At the r²SCAN+SOC level, AuBiMg2Pd4 (R-3m, #166) shows an electronic density of states near the Fermi level (within about 0.2 eV) of 0.365 states/eV per atom.

At the HSE level, WIr5 (Cmmm) shows an electronic density of states near the Fermi level (within about 0.2 eV) of 0.438 states/eV per atom, a G_Hill of 243.2 GPa, a Young's modulus E in the Hill approximation of 603.2 GPa, a νH of 0.240, a longitudinal wave velocity of the polycrystalline aggregate of 5.651 km s⁻¹ and a polycrystalline shear wave velocity of 3.306 km s⁻¹.

At the HSE level, CuHfInPt (F-43m, #216) shows an electronic density of states near the Fermi level (within about 0.2 eV) of 0.237 states/eV per atom and an average electron speed at the Fermi level of 5.322 10⁵ m/s.

According to HSE, CGaLa3 (Pm-3m, #221) has an electronic density of states near the Fermi level (within about 0.2 eV) of 0.454 states/eV per atom, a G_Hill of 42.18 GPa, a Young's modulus E in the Hill approximation of 102.2 GPa, a second-order elastic constant C11 of 121.8 GPa, a second-order elastic constant C12 of 27.73 GPa and a second-order elastic constant C44 of 39.21 GPa.

According to HSE, GeSY (P4/nmm, #129) has an electronic density of states near the Fermi level (within about 0.2 eV) of 0.262 states/eV per atom.

According to HSE12, a (100) slab of Pt5Rh (Cmmm, #65) (t_film = 3.9 Å) (remark: doubtful) has an electronic density of states near the Fermi level (within about 0.2 eV) of 0.555 states/eV per atom.

At the OFR2 level, AlHfY (P4/nmm, #129) shows an electronic density of states near the Fermi level (within about 0.2 eV) of 0.967 states/eV per atom.

At the MS-B86bl level, P2SSe3Zr4 (Pm, #6) (-2.25% [100] uniaxial strain) (remark: doubtful) shows an electronic density of states near the Fermi level (within about 0.2 eV) of 0.328 states/eV per atom.

At the GGA-PBEsol level, Ca2Pd2Cu (Fdd2) shows an electronic density of states near the Fermi level (within about 0.2 eV) of 0.379 states/eV per atom, a G_Hill of 25.87 GPa, a Young's modulus E in the Hill approximation of 68.59 GPa, a νH of 0.326, a longitudinal wave velocity of the polycrystalline aggregate of 4.122 km s⁻¹ and a polycrystalline shear wave velocity of 2.096 km s⁻¹.

According to r²SCAN, a (100) slab of AgIn (P2_1/m, #11) (t_film = 13.0 Å) has an electronic density of states near the Fermi level (within about 0.2 eV) of 0.329 states/eV per atom.

At the WC level, orthorhombic GeNi (Pnma, #62) shows an electronic density of states near the Fermi level (within about 0.2 eV) of 0.291 states/eV per atom.

At the v2-sregTM level, Hf2Se3Te3Ti (P3m1, #156) (+1.5% [11-20] uniaxial strain) shows an electronic density of states near the Fermi level (within about 0.2 eV) of 0.242 states/eV per atom.

At the r²SCAN level, RhPd3 (C2/m) shows an electronic density of states near the Fermi level (within about 0.2 eV) of 1.942 states/eV per atom, an average electron speed at the Fermi level of 2.454 10⁵ m/s and an energy relative to the Pmmn phase of -53.46 meV per atom.

At the GGA-PBEsol level, the (100) surface of ScRhCu2 (I4/mmm) (5.5 Å film) shows an electronic density of states near the Fermi level (within about 0.2 eV) of 0.712 states/eV per atom.

According to r²SCAN, CoNi5Pt2 (I4/mmm, #139) (-0.75% [001] uniaxial strain) has an electronic density of states near the Fermi level (within about 0.2 eV) of 0.985 states/eV per atom, a spin polarization P close to the Fermi level of -65.05 % and a largest atomic spin magnetic moment of 2.113 μ_B.

According to HSE, GeIr2Zn (P4/mmm, #123) has an electronic density of states near the Fermi level (within about 0.2 eV) of 0.217 states/eV per atom, a G_Hill of 51.55 GPa, a Young's modulus E in the Hill approximation of 144.2 GPa, a second-order elastic constant C11 of 334.0 GPa, a second-order elastic constant C12 of 203.4 GPa and a second-order elastic constant C13 of 193.7 GPa.

At the DFT-LDA level, BrI5K2Mn (I4mm, #107) (at the lattice parameters of Rb2MnI5Br) shows an electronic density of states near the Fermi level (within about 0.2 eV) of 0.328 states/eV per atom, a spin polarization P close to the Fermi level of 30.20 % and a largest atomic spin magnetic moment of 3.600 μ_B.

According to r²SCAN+rVV10, I2ORu (Immm, #71) has an electronic density of states near the Fermi level (within about 0.2 eV) of 0.455 states/eV per atom and an average electron speed at the Fermi level of 5.365 10⁵ m/s.

According to SCAN+rVV10, Ge2Sn (P4/nmm) (on the lattice of Ni2Sn) has an electronic density of states near the Fermi level (within about 0.2 eV) of 0.342 states/eV per atom.

At the r²SCAN-L level, Pt2S3Se3W (Cm, #8) shows an electronic density of states near the Fermi level (within about 0.2 eV) of 0.419 states/eV per atom.

At the MS-PBEl level, Ag3Au2Y3 (P-62m, #189) shows an electronic density of states near the Fermi level (within about 0.2 eV) of 0.554 states/eV per atom.

According to r²SCAN, a (11-20) slab of AsBaGe (P-6m2, #187) (t_film = 9.2 Å) has an electronic density of states near the Fermi level (within about 0.2 eV) of 0.369 states/eV per atom.

At the HSEsol level, Ni3Sn4 (C2/m, #12) (-1.2% [100] uniaxial strain) (remark: doubtful: the average over energy may be far from the value at the Fermi level itself, and can even change the other way) shows an electronic density of states near the Fermi level (within about 0.2 eV) of 0.314 states/eV per atom.

At the r²SCAN+SOC level, Al3Cu4W (P4/mmm, #123) shows an electronic density of states near the Fermi level (within about 0.2 eV) of 0.247 states/eV per atom.

According to TPSS, Co3W (Pm-3n, #223) has an electronic density of states near the Fermi level (within about 0.2 eV) of 0.792 states/eV per atom, a spin polarization P close to the Fermi level of -74.06 % and a largest atomic spin magnetic moment of 0.969 μ_B.

At the MS0 level, a (110) slab of Ru2Ti3W (P4/mmm, #123) (t_film = 8.7 Å) shows an electronic density of states near the Fermi level (within about 0.2 eV) of 0.984 states/eV per atom.

At the AM05 level, FePt4Ni2Pd (Pm) (on the lattice of FeCo4Ni2Pd) shows an electronic density of states near the Fermi level (within about 0.2 eV) of 1.147 states/eV per atom, a spin polarization P close to the Fermi level of -18.53 % and a largest atomic spin magnetic moment of 2.447 μ_B.

According to r²SCAN+rVV10, Co2MoSi3Ti3 (Amm2, #38) (+2% (001) biaxial strain, out-of-plane dimension fixed) has an electronic density of states near the Fermi level (within about 0.2 eV) of 0.579 states/eV per atom.

At the rev-vdW-DF2 level, LaRu (P6_3/mmc, #194) shows an electronic density of states near the Fermi level (within about 0.2 eV) of 0.522 states/eV per atom and an average electron speed at the Fermi level of 5.935 10⁵ m/s.

According to r²SCAN-L, Ag2CuZr (I-4m2, #119) has an electronic density of states near the Fermi level (within about 0.2 eV) of 0.833 states/eV per atom and an average electron speed at the Fermi level of 3.847 10⁵ m/s.

At the GGA-PBEsol level, a (010) slab of CCrMoSi2Y2 (Cm, #8) (t_film = 7.4 Å) shows an electronic density of states near the Fermi level (within about 0.2 eV) of 0.599 states/eV per atom.

According to r²SCAN+D3(BJ), Mo5Sn (Cmmm, #65) has an electronic density of states near the Fermi level (within about 0.2 eV) of 0.836 states/eV per atom.